First-principles data

tetragonal Fr₂BaCl₄ (francium barium chloride) in I4/mmm, No. 139, same cell size and shape as Fr₂PbCl₄ / GGA-PBEsol / minimum optical phonon frequency ω_min at the Γ point (imaginary modes negative): -48.93 cm-1
rhombohedral Lu₃AlO₆ (lutetium aluminum oxide) in R-3, No. 148 / DD-r²SCANH with spin-orbit coupling / calculated E_gap: 7.34 eV
Mg2SeTe in P3m1, at 4.5 GPa / GGA-PBEsol / mean atomic volume: 27.0 Å³/atom
cubic CsLi₂Sb (cesium lithium antimonide) in Fm-3m, No. 225 / HSE / calculated E_gap: 1.21 eV
tetragonal Al₃P₂N in P-4m2, No. 115 / r²SCAN / minimum optical phonon frequency ω_min at the Γ point (imaginary modes negative): 98.40 cm-1 / isotropic average of the lattice thermal conductivity tensor at room temperature: 29.48 W m-1 K-1 / lattice thermal conductivity perpendicular to the c axis at room temperature: 33.67 W m-1 K-1 / isotropic average of the lattice thermal conductivity tensor at room temperature in the absence of isotopic disorder: 29.49 W m-1 K-1
orthorhombic Ti-Mo-Ga compound Ti₃MoGa₄ in Pmn2₁, No. 31 / r²SCAN / orbital-resolved DOS at EF for Ti 3d (eV⁻¹ per Ti atom): 0.96 / orbital-resolved DOS at EF for Mo 4d (eV⁻¹ per Mo atom): 0.64 / orbital-resolved DOS at EF for Ga 4s (eV⁻¹ per Ga atom): 0.016 / orbital-resolved DOS at EF for Ga 4p (eV⁻¹ per Ga atom): 0.16
tetragonal CuMg₂GaS₄ (copper magnesium gallium sulfide) in I-42m, No. 121, point defect Va_Cu / r²SCAN with HSE06 band edges (remark: further charges may be stable) / (1-/0) thermodynamic transition level above the valence band edge: 0.55 eV / (1-/0) thermodynamic transition level below the conduction band edge: 2.41 eV
ScV2O6 in Cm, at 300 K / r²SCAN+U / phononic part of the thermal conductivity for heat flow along the crystallographic a axis: 2.3 W m-1 K-1 / phonon thermal conductivity along b: 3.5 W m-1 K-1 / phonon thermal conductivity parallel to c: 3.0 W m-1 K-1